Computed values

Crystal & Symmetry & Case & Theory & WF [eV] \\
\hline
AlVTi$_2$ & Cmcm, orthorhombic & (041) surface plane & r²SCAN & 3.92 \\